Computed values

r²SCAN predicts that hexagonal Zr$_3$Nb$_2$Si$_3$B in P6$_3$/mcm, #193 has an energy relative to the most stable decomposition products of 38 meV atom⁻¹ and an electronic DOS g(E$_F$) of 0.29 per eV per atom.